First-principles data

r2SCAN+rVV10 gives monoclinic strontium gallium phosphide Sr3Ga2P4 [C2/c] a magnetic moment of 0.00 μB per formula unit.
r2SCAN gives orthorhombic potassium barium nickel oxide KBa2Ni3O6 [Fmmm] (remark: another spin order may be lower) a total magnetic moment of 1.00 μB per formula unit.
r2SCAN+rVV10 gives monoclinic PdAs2S4 [P2_1/c] a total spin moment of 0.00 μB/formula unit.
v2-sregTM gives monoclinic intermetallic Fe2Pt2Ni3 [C2/m] a magnetic moment of 8.29 μB per formula unit.
r2SCAN predicts that GeNb3(PO4)6 [R3] has a total spin moment of 1.00 μB/formula unit.
mBEEF gives tetragonal intermetallic Mg2Sc2Co [I4/mmm] (remark: other calculations of this phase find no net moment) a total magnetic moment of 1.08 μB per formula unit.
r2SCAN predicts that orthorhombic intermetallic Hf5Zr5Ga6 [Amm2] has a total magnetic moment of 1.45 μB per formula unit.
r2SCAN+rVV10 gives tetragonal sodium lanthanum oxide NaLaO2 [I4_1/amd] a magnetic moment of 0.00 μB/formula unit.